Task: estimate the DFT-LDA result for orthorhombic BaSrMg2SeS3 (Pmm2).
Answer: conventional cell volume 190.3 Å³ and number of formula units Z 1

Task: estimate the r²SCAN result for trigonal Ni3Ga2GeSi3 (P3m1).
Answer: conventional cell volume 124.6 Å³ and number of atoms in the cell 9

Task: estimate the r2SCAN+U result for cubic K3CrF6 (Fm-3m).
Answer: conventional cell volume (Z = 4) 664.4 Å³

Task: estimate the rVV10 result for trigonal SiBi4Se7 (P-3m1).
Answer: conventional cell volume 342.6 Å³, number of formula units Z 1 and volume per atom 28.55 Å³

Q: What does r²SCAN give for Mg3Co2In7 (C2/c)?
A: The conventional cell volume (48 atoms) is 1021 Å³.

Task: estimate the r2SCANh result for Mg12Sb6ON17 (P1).
Answer: conventional cell volume 967.7 Å³ and number of formula units Z 2

Task: estimate the r²SCAN result for monoclinic Ag2CdSiTeS3 (Cm).
Answer: conventional cell volume (16 atoms) 386.6 Å³

Task: estimate the GGA-PBEsol result for Ca2ZrTiO6 (P4/mmm).
Answer: conventional cell volume 126.3 Å³, number of atoms in the cell 10 and volume per atom 12.63 Å³